First-principles data

According to r2SCAN+D4, GdRu<sub>2</sub> (P6<sub>3</sub>/mmc) has a unit-cell volume of 213.2 Å³, a number of formula units Z of 4 and a volume per atom of 17.77 Å³.
According to LDA, Li<sub>8</sub>SiGeO<sub>8</sub> (Amm2) has a volume of the conventional unit cell of 323.4 Å³ and a number of formula units Z of 2.
According to r2SCAN+rVV10, NbMoMn<sub>3</sub>P<sub>5</sub> (P3m1) has a unit-cell volume of 141.4 Å³, a number of formula units Z of 1 and a volume per atom of 14.14 Å³.
At the LDA level, chromium(III) phosphide (P6<sub>3</sub>/mmc) shows a cell volume V of 46.45 Å³ and a number of formula units Z of 2.
According to PBE, ScAlN<sub>2</sub> (R-3m) has a unit cell volume (hexagonal axes) of 240.1 Å³ and a number of formula units Z of 6.
At the PET-OMat-S+D3(BJ) (machine-learned potential) level, anatase (titanium(IV) oxide) shows a conventional cell volume of 137.9 Å³, a number of atoms in the cell of 12 and a volume per atom of 11.49 Å³.
At the r2SCAN level, Ca<sub>2</sub>Co<sub>3</sub>Ge<sub>5</sub> (C2/c) shows a unit cell volume (40 atoms) of 653.6 Å³.
At the r2SCAN level, Be2Mg2SeTe3 (R3m) shows a cell volume (hexagonal axes, 24 atoms) of 629.4 Å³.
According to r2SCAN, InAlO<sub>3</sub> (R3c) has a cell volume V (hexagonal axes) of 305.1 Å³ and a number of atoms in the cell of 30.
At the r2SCAN level, Hf5MoCo4 (P4/mmm) shows a unit cell volume (10 atoms) of 163.7 Å³.
According to PBEsol, ScFe<sub>2</sub>GeC (Cmcm) has a volume of the conventional unit cell (20 atoms) of 248.2 Å³.
According to LDA, Ga<sub>2</sub>SnGeSe<sub>2</sub> (R3m) has a unit cell volume (hexagonal axes) of 452.7 Å³ and a number of formula units Z of 3.
At the PBE level, lanthanum orthotantalate (P-4m2) shows a volume of the unit cell of 76.46 Å³ and a number of atoms in the cell of 6.
According to PBE, wurtzite SiGe has a cell volume of 87.52 Å³ and a number of formula units Z of 2.
At the MACE-MPA-0 (machine-learned potential) level, MgAg<sub>2</sub>SiS<sub>4</sub> (Aem2) shows a conventional cell volume (32 atoms) of 711.9 Å³.
At the r2SCAN+D4 level, ScSeBr (Pmmn) shows a unit-cell volume (Z = 2) of 162.4 Å³.
At the PET-MAD-S 1.6 (machine-learned potential) level, PdPbI<sub>6</sub> (R-3m) shows a volume of the conventional unit cell (hexagonal axes, Z = 3) of 979.1 Å³.
According to PBE, Ti<sub>3</sub>P<sub>2</sub>Se<sub>3</sub> (P-62m) has a unit cell volume (Z = 1) of 146.6 Å³.
According to r2SCAN, ScZr<sub>2</sub>PdCu<sub>2</sub>Al<sub>3</sub> (Amm2) has a unit cell volume (Z = 2) of 304.5 Å³.
At the r2SCAN+U level, SrV<sub>11</sub>As<sub>8</sub>O<sub>35</sub> (P4) shows a cell volume V of 765.6 Å³ and a number of atoms in the cell of 55.
According to r2SCAN+rVV10, Mg<sub>2</sub>CdZnS<sub>4</sub> (I-42m) has a unit-cell volume of 355.8 Å³, a number of atoms in the cell of 16 and a volume per atom of 22.24 Å³.
At the r2SCAN level, TaNb<sub>2</sub>CN<sub>2</sub> (P3m1) shows a unit cell volume of 66.21 Å³, a number of formula units Z of 1 and a volume per atom of 11.04 Å³.
According to r2SCAN+U, β-TiCl3 (P63/mcm) has a unit-cell volume (8 atoms) of 212.8 Å³.
According to PET-OMAD-S (machine-learned potential), Ca6SeTe2S3 (C2) has a unit cell volume (24 atoms) of 617.2 Å³.